First-principles data

a dielectric-dependent hybrid with spin–orbit coupling run on PbTiO3/PbSnxTi1−xO3 (x = 0.5) heterojunction, (001) orientation, at the in-plane lattice constant of SrTiO3 finished: hole barrier from the first layer into the second = 0.217 eV, computed first layer's gap = 2.41 eV, computed second layer's gap = 3.08 eV
HSE06 run on BiSbF8 [P21/m, monoclinic] finished: computed band gap = 5.19 eV
r²SCAN run on Cu2SO4 [C2/c], at 300 K finished: frequency below which heat is carried (50%) = 47 cm-1, frequency below which heat is carried (90%) = 268 cm-1
r²SCAN run on alpha-MoNiO4 [C2/m, monoclinic], H_O defect (site 5 of 5), 1 in every 16 substituted finished: substitution energy = 3.74 eV